Calculated properties

r²SCAN+rVV10 with HSE06 band edges gives antimony on the gallium site (Sb<sub>Ga</sub>) in Ga<sub>7</sub>AlSb<sub>8</sub> in F-43m (Wyckoff site 4a, x = 0, y = 0, z = 0) (remark: further charges may be stable) a number of unpaired electrons in the +2 charge state of 0.00, a number of unpaired electrons in the +1 charge state of 1 and a number of unpaired electrons in the 0 charge state of 0.00.

HSE06 with spin–orbit coupling gives holes in Cd<sub>4</sub>TeS<sub>3</sub> in R3m a thermopower S with 1e+18 carriers/cm³ at 600 K of 280 uV/K, a thermopower S with 1e+19 carriers/cm³ at 600 K of 271 uV/K and a thermopower S with 1e+20 carriers/cm³ at 600 K of 90 uV/K.

DFT-HSE06 gives LiIn<sub>2</sub>S<sub>3</sub>I in Cm a formation energy per atom of -0.87 eV per atom.

r²SCAN+U predicts that CaW(PO<sub>4</sub>)<sub>2</sub> in C2/m has an energy above hull (E<sub>hull</sub>) of 5 meV/atom and a ρ<sub>calc</sub> of 4.54 g/cm³.

r²SCAN+U gives LaTi<sub>4</sub>(PO<sub>4</sub>)<sub>6</sub> in P1 a 5d-projected electron count per La site in the occupied bands of 1.0, a DOS-weighted average of E − E<sub>VBM</sub> over occupied La 5d states of -6.17 eV, a 4f-projected electron count per La site in the occupied bands of 0.2, a DOS-weighted average of E − E<sub>VBM</sub> over occupied La 4f states of -4.83 eV, a 3d-projected electron count per Ti site in the occupied bands of 1.9 and a DOS-weighted average of E − E<sub>VBM</sub> over occupied Ti 3d states of -6.06 eV.

a fit to the RPA's screening (on r²SCAN's bands) predicts that monoclinic RbY₂BiAl₂Ti₂O₁₂ in Cm, #8 has a screening parameter μ of 1.44 Å⁻¹.

r²SCAN+rVV10 gives C5H6F6O2 in P1 a m<sub>e</sub>* of 1.20 m_0.

DFT-r2SCAN gives ThPa<sub>2</sub>O<sub>7</sub> in R-3m an electron effective mass in the ab plane of 5.3 m_0 and a m<sub>e</sub>*[001] of 40 m_0.

DFT-r2SCAN gives BaMo<sub>2</sub>O<sub>5</sub> in P2/m (remark: the magnetic order is undecided) a highest magnetic moment on any atom of 0.32 Bohr magnetons, a net magnetization of 0.00 T, a magnitude of the spin polarization at the Fermi level of 0.00 % and a lowest energy among non-FM spin configurations, referenced to FM of -2 meV per magnetic atom.

DFT-HSE06 predicts that Ag<sub>2</sub>InBi<sub>2</sub> in P2<sub>1</sub>/m has a calculated energy gap of 0.00 eV.

DFT-r2SCAN gives SrAg<sub>2</sub>Au<sub>3</sub> in Cmcm a R(450 nm) of 54 %, a R(550 nm) of 66 %, a R(633 nm) of 67 % and a R(650 nm) of 67 %.

DFT-HSE06 predicts that a substitutional germanium impurity at the nickel site (Ge<sub>Ni</sub>) in NiB (nickel monoboride) in Cmcm (1/12 substitution) (remark: doubtful: it includes the strain energy of another functional's geometry) has a substitutional energy of 4.16 eV.